Simulation summary

Al1 Co8 Nb2 Ta1 [Cm] was studied in DFT (PBE), where its volume of the unit cell (24 atoms) equals 295.3 Å³. Co1 Cr2 Ga1 [Fm-3m] was studied in PET-OMat-S (machine-learned potential), where its volume of the unit cell equals 201.9 Å³ and its number of formula units Z equals 4. Al1 Cu3 [Pmmm] was studied in DFT (r2SCAN), where its volume of the unit cell equals 48.62 Å³ and its number of formula units Z equals 1. Nb1 Ta1 V1 [I4mm] was studied in AM05, where its volume of the unit cell equals 96.77 Å³, its number of formula units Z equals 2 and its volume per atom equals 16.13 Å³. Bi1 Mn4 Rh4 Sb3 [P-43m] was studied in PET-OMat-S (machine-learned potential), where its volume of the unit cell (12 atoms) equals 232.2 Å³. Within DFT (r2SCAN), ilmenite-type ZnTiO3 [R-3] is found to have a volume of the unit cell (hexagonal axes) of 309.3 Å³ and a number of atoms in the cell of 30. Within r2SCAN+rVV10, Ba1 H4 Rb2 [I-42d] is found to have a volume of the unit cell of 585.5 Å³, a number of formula units Z of 4 and a volume per atom of 20.91 Å³. Ca2 Cu3 Zn4 [Fmmm] was studied in DFT (r2SCAN), where its volume of the unit cell (36 atoms) equals 607.7 Å³.